First-principles data

Y4CoPt3 (Pmm2); r²SCAN; mean-field critical temperature 463 K; Weiss temperature θW 463 K; width of the magnon spectrum 338 meV
ordered TiI₁.₅Br₁.₅ (P6̄2m); r²SCAN+U+rVV10; mean-field critical temperature 544 K; Weiss temperature θW -589 K; width of the magnon spectrum 266 meV; max. magnon speed 130 km/s
Li₂Ag₃OsO₆ (C2/m); r²SCAN; mean-field critical temperature 103 K; Weiss temperature θW -59 K; width of the magnon spectrum 85 meV; max. magnon speed 58 km/s; lowest magnon velocity 6.8 km/s
Mg₁₄ZnCoO₁₆ (P4/mmm); r²SCAN; mean-field critical temperature 179 K; Weiss temperature θW -169 K; width of the magnon spectrum 32 meV; max. magnon speed 21 km/s; lowest magnon velocity 0.44 km/s
CsSrVF₆ (Imma); r²SCAN+U; mean-field critical temperature 3.9 K; Weiss temperature θW -4.0 K; width of the magnon spectrum 1.0 meV; max. magnon speed 0.57 km/s; lowest magnon velocity 0.10 km/s
SrGeRuO₅ (C2/c); r²SCAN; mean-field critical temperature 805 K; Weiss temperature θW -696 K; width of the magnon spectrum 333 meV; max. magnon speed 190 km/s
BaScCo₄P₄ (P4/mmm); r²SCAN; mean-field critical temperature 251 K; Weiss temperature θW 250 K